Computed values

Sn2Zn2Ca2Ba in R-3m, no. 166 was studied in DFT-r2SCAN, where its cell volume per atom equals 28.4 A^3/atom.
Within DFT-PBEsol, ZnPb3STe2Se in Pm, no. 6 (under uniaxial strain of +1.2% in the [001] direction) is found to have a cell volume per atom of 29.7 A^3/atom.
Within r²SCAN+rVV10, In3S in R-3m, no. 166 is found to have a cell volume per atom of 24.6 A^3/atom.
Nb2Hf2CN3 in P4mm, no. 99 was studied in DFT-r2SCAN, where its cell volume per atom equals 11.4 A^3/atom.